With r2SCAN meta-GGA, we obtain for LiCrN2 [Pna21] a Cr quadrupolar coupling magnitude of 5.43 MHz and a max. NQR freq. (Cr) of 2.81 MHz.
Calculations on Sr$_2$Zn$_4$In$_3$Ga [P$\bar{4}$m2, tetragonal] with r2SCAN meta-GGA yield a Ga quadrupolar coupling magnitude of 18.6 MHz and a max. NQR freq. (Ga) of 9.32 MHz.
Calculations on RbNaVI6 [P312] with r2SCAN+U+rVV10 yield a Na quadrupolar coupling magnitude of 0.484 MHz, a max. NQR freq. (Na) of 0.242 MHz, a main component V$_{zz}$ of the EFG tensor at V of -7.69 ×10²¹ V/m², a vanadium electric field gradient (EFG) asymmetry parameter of 0.00, a V quadrupolar coupling magnitude of 9.67 MHz and a max. NQR freq. (V) of 2.07 MHz.
With r2SCAN+rVV10, we obtain for ScI$_3$ [R$\bar{3}$, rhombohedral] an I quadrupolar coupling magnitude of 332 MHz and a max. NQR freq. (I) of 98.9 MHz.
With r2SCAN meta-GGA, we obtain for LiCaAlH$_6$ [P$\bar{3}$1c, trigonal] a Ca quadrupolar coupling magnitude of 0.735 MHz, a max. NQR freq. (Ca) of 0.157 MHz, a main component V$_{zz}$ of the EFG tensor at Al of 0.27 ×10²¹ V/m², an aluminum electric field gradient (EFG) asymmetry parameter of 0.00, an Al quadrupolar coupling magnitude of 0.967 MHz and a max. NQR freq. (Al) of 0.290 MHz.
Calculations on Ni$_3$Zn$_2$Sb [P$\bar{3}$m1, trigonal] with r2SCAN meta-GGA yield a Sb quadrupolar coupling magnitude of 38.4 MHz and a max. NQR freq. (Sb) of 11.5 MHz.
Calculations on YRhIrGe$_2$ [I$\bar{4}$m2, tetragonal] with r2SCAN meta-GGA yield a Ge quadrupolar coupling magnitude of 16.1 MHz and a max. NQR freq. (Ge) of 2.65 MHz.
With r2SCAN meta-GGA, we obtain for Sc$_5$InGa$_3$ [P6$_3$/mcm, hexagonal] a Ga quadrupolar coupling magnitude of 22.8 MHz and a max. NQR freq. (Ga) of 11.4 MHz.